First-principles data

Br8 Cr1 K1 Sn2 (space group P-1, No. 2) by r2SCAN+U+rVV10 => site moments (Cr) 2.89 μB
lithium hexachloroiridate(IV) (space group Pnnm, No. 58) by DFT (r2SCAN) => site moments (Ir) 0.53 μB
Co1 Cu1 F6 Ni1 (space group C2/c, No. 15) by r2SCAN+U => site moments (Cu) -0.77 μB, site moments (Ni) 1.73 μB, site moments (Co) 2.59 μB
Ba1 Cr1 Te3 (space group Pbcm, No. 57) by r2SCAN+rVV10 => site moments (Cr) 3.40 μB
Cl6 Cs2 Cu1 Pd1 (space group I4/mmm, No. 139) by r2SCAN+rVV10 => site moments (Pd) 0.38 μB
Al1 Ni8 Pt6 (space group P-1, No. 2) by DFT (r2SCAN) => site moments (Al) -0.03 μB
LaCeTi2O6 (space group Pmn21) by r2SCAN+U => site moments (Ce) 0.98 μB, site moments (Ti) 0.66 μB
In1 Se2 Ti1 (space group P-6m2, No. 187) by DFT (r2SCAN) => site moments (Ti) 0.71 μB, site moments (Se) -0.04 μB
Mn1 Np1 Te4 Tl2 (space group P2/m, No. 10) by r2SCAN+rVV10 => site moments (Mn) 4.47 μB, site moments (Np) 3.40 μB
Cr1 F6 Li1 Mg1 (space group P-31c, No. 163) by r2SCAN+U => site moments (Cr) 2.41 μB
FeCo2Rh9 (space group P4/mmm) by DFT (r2SCAN) => site moments (Fe) 3.39 μB, site moments (Co) 2.32 μB
Mo1 Nb3 O24 P6 (space group R3, No. 146) by r2SCAN+U => site moments (Mo) 1.76 μB